Calculated properties

Crystal  Symmetry  Theory  K_0 [GPa]
TiNbV₄  F4̄3m, no. 216  r2SCAN  168
La₃RhZn  Fmmm, no. 69  r2SCAN  52
NiRhTeO₆  P4₂nm, no. 102  r2SCAN+U  213
NbMo₃Co₄Si₄  Cm, no. 8  r2SCAN  271